r2SCAN+rVV10 run on NbSrRb5As4 in Cc, monoclinic finished: mean Bader charge (Rb) = 0.72 e, mean Bader charge (Sr) = 1.44 e, mean Bader charge (Nb) = 1.32 e, mean Bader charge (As) = -1.59 e
r²SCAN run on SnNi9Ta2 in P4/mmm, tetragonal finished: mean Bader charge (Ta) = 1.35 e, mean Bader charge (Ni) = -0.35 e, mean Bader charge (Sn) = 0.43 e
r²SCAN run on Mo6V in R-3m, rhombohedral finished: mean Bader charge (V) = 0.76 e, mean Bader charge (Mo) = -0.13 e
r²SCAN run on AgYAs2 in P4/nmm, tetragonal finished: mean Bader charge (Y) = 1.78 e, mean Bader charge (Ag) = 0.02 e, mean Bader charge (As) = -0.90 e
r²SCAN run on Sr2PdSn6 in P-3m1 finished: mean Bader charge (Sr) = 1.35 e, mean Bader charge (Pd) = -0.75 e, mean Bader charge (Sn) = -0.33 e
r²SCAN run on Ca3Pt2P3 in Cmcm finished: mean Bader charge (Ca) = 1.44 e, mean Bader charge (Pt) = -0.99 e, mean Bader charge (P) = -0.77 e
r2SCAN+rVV10 run on GaLaBaSe4 in P21/m, monoclinic finished: mean Bader charge (Ba) = 1.50 e, mean Bader charge (La) = 1.87 e, mean Bader charge (Ga) = 1.03 e, mean Bader charge (Se) = -1.10 e
r²SCAN run on In3Au2La in C2/m, monoclinic finished: mean Bader charge (La) = 1.56 e, mean Bader charge (Au) = -1.17 e, mean Bader charge (In) = 0.26 e